AuC2SZr4 [P-6m2, #187] by r2SCAN meta-GGA → computed band gap with spin-orbit coupling 0.00 eV
La4Si4I3 [C2/m] by r2SCAN+rVV10 → computed band gap with spin-orbit coupling 0.00 eV
Ge3La3Pt2 [Cmcm, #63] by r2SCAN meta-GGA → computed band gap with spin-orbit coupling 0.00 eV
Ge3La2Ni4Sb [P4mm, #99] by r2SCAN meta-GGA → computed band gap with spin-orbit coupling 0.00 eV
Pt4Si3Sr2 [I-4m2, #119] by r2SCAN meta-GGA → computed band gap with spin-orbit coupling 0.00 eV
Au2Cl6Pu [C2/c, #15] by r2SCAN+rVV10 → computed band gap with spin-orbit coupling 0.00 eV
Ag0.333Cu2.667PSe4 [Pmn21, #31], randomly mixed alloy by HSE06 hybrid DFT → computed band gap with spin-orbit coupling 1.03 eV
Au2MnPd [I-4m2, #119] by r2SCAN meta-GGA → computed band gap with spin-orbit coupling 0.00 eV